Computed values

Cu3TaTe4 (P-43m), W on Ta's site, in the growth that favours it most; r2SCAN+rVV10 with HSE06 band edges; E_f(q = +1, EF = E_VBM) -0.43 eV; E_f(q = -1, EF = E_VBM) 2.23 eV